Simulation summary

Formula	Symmetry	System	Functional	Result	experimental value
1T-Se2Ti	-	-	r2SCAN+D3(BJ)	cell length a 3.533 Å; lattice constant c 6.045 Å	a = 3.537, c = 6 Å (C6 (CdI2 type), 298 K)
ordered IrGa0.2Al0.8	P4/mmm	-	r2SCAN	cell length a 2.999 Å; lattice constant c 15.00 Å; density 14.01 g cm⁻³; mean nearest-neighbour (NN) spacing 2.596 Å; distance from iridium to the closest atom in its first coordination shell 2.594 Å; d_max from Ir to its first coordination shell 2.611 Å	-
H4CrO2Cl2	C2/m	spins parallel	PBEsol	cell length a 7.601 Å; b 8.297 Å; lattice constant c 3.802 Å; density 2.301 g cm⁻³; mean nearest-neighbour (NN) spacing 1.349 Å	-
CaMgO10Ti4	Amm2	+0.5% uniaxial strain along [001]	HSE06	cell length a 11.42 Å; b 3.717 Å; lattice constant c 10.53 Å; density 3.092 g cm⁻³; mean nearest-neighbour (NN) spacing 1.833 Å; distance from oxygen to the closest atom in its first coordination shell 1.652 Å	-
Cu3Au-type Au3Pd	-	-	SCAN	cell length a 4.038 Å	-
C3N6Y2	C2/m	-	r2SCAN	cell length a 14.30 Å; b 3.779 Å; lattice constant c 5.220 Å; lattice angle β of the conventional cell 95.94 degrees	-
CGaNb2 MAX phase	P63/mmc	Hg atom occupying a Ga lattice site, 1 in 8	r2SCAN	cell length a 3.148 Å; lattice constant c 13.65 Å; average distance from the dopant site to its 12 nearest neighbors 3.026 Å; change in cell volume per atom 1.364 %	-
Rb2TeCl4Br2	I4/mmm	-1.6% uniaxial strain along [110]	HSE06	cell length a 7.474 Å; lattice constant c 10.73 Å; density 3.326 g cm⁻³; mean nearest-neighbour (NN) spacing 2.836 Å; distance from tellurium to the closest atom in its first coordination shell 2.529 Å; d_max from Te to its first coordination shell 2.698 Å	-